Within MACE-MPA-0 (machine-learned potential), La₂Pt₂Sn [P2/m] (remark: doubtful: it relaxed to a cell whose proportions differ from the given one's by over 8%) is found to have a unit-cell volume (Z = 1) of 127.4 Å³ and a volume per atom of 25.48 Å³.

Within rev-vdW-DF2, 4H-Au [P63/mmc] is found to have a conventional cell volume (4 atoms) of 70.27 Å³.

Within PET-OMat-S (machine-learned potential), SrCo₂Ge₂ [Fmmm] is found to have a unit cell volume (20 atoms) of 358.1 Å³.

Hf₂Co₂₁C₆ [Fm-3m] was studied in DFT (PBE), where its conventional cell volume equals 1137 Å³, its number of formula units Z equals 4 and its volume per atom equals 9.800 Å³.

Ba₂Ni₂Br [P-6m2] was studied in DFT (r2SCAN), where its conventional cell volume (5 atoms) equals 141.8 Å³.

MgHg₂Se₃ [Cc] was studied in r²SCANh, where its unit cell volume equals 676.3 Å³ and its number of formula units Z equals 4.

Within SCAN+rVV10, Sc2HfInC [P4/mmm] is found to have a cell volume V (5 atoms) of 90.72 Å³ and a volume per atom of 18.14 Å³.

WCo₂ [P6₃/mmc] was studied in DFT (r2SCAN), where its unit cell volume equals 145.9 Å³ and its number of formula units Z equals 4.

NbTiSi₂ [Pmn2₁] was studied in PET-MAD-S 1.6 (machine-learned potential), where its unit cell volume (Z = 2) equals 119.8 Å³ and its volume per atom equals 14.97 Å³.

CsRbS [R-3m] was studied in PBEsol+D3(BJ), where its unit cell volume (hexagonal axes, Z = 6) equals 685.6 Å³.

Within PET-MAD-S 1.6 (machine-learned potential), HfZr₃O₈ [Pmm2] is found to have a cell volume (12 atoms) of 135.1 Å³.

Within DFT (PBEsol), TiRh₂Pd [P4/mmm] is found to have a cell volume of 55.64 Å³ and a number of atoms in the cell of 4.

RbCuSe [Pnma] was studied in r²SCAN+rVV10, where its unit cell volume equals 381.8 Å³, its number of atoms in the cell equals 12 and its volume per atom equals 31.82 Å³.

Within MACE-MPA-0 (machine-learned potential), Ta₂Nb₃Pt [Cmmm] is found to have a volume of the conventional unit cell of 213.6 Å³ and a number of formula units Z of 2.

Within PET-OMAD-S (machine-learned potential), Mg₆P₂SbAs [C2/m] is found to have a cell volume V of 466.9 Å³ and a number of formula units Z of 2.

Within TPSS, Li [Im-3m] is found to have a volume of the unit cell (2 atoms) of 41.21 Å³ and a volume per atom of 20.60 Å³.